At the r²SCAN+rVV10 level, orthorhombic InAsS3 (space group Pnma) shows a dω/dP of the highest-frequency phonon of -11.2 cm-1/GPa, a mode Grüneisen parameter of the highest-frequency phonon of -0.67, a minimum Grüneisen coefficient of vibrational modes with wavenumbers of at least 50 cm-1 of -0.85 and a modulus of volume elasticity of 22 GPa. According to r²SCAN+U, rhombohedral ZnMoO2 (space group R-3m) has a dω/dP of the highest-frequency phonon of 6.4 cm-1/GPa, a mode Grüneisen parameter of the highest-frequency phonon of 1.25, a minimum Grüneisen coefficient of vibrational modes with wavenumbers of at least 50 cm-1 of -1.9 and a modulus of volume elasticity of 103 GPa.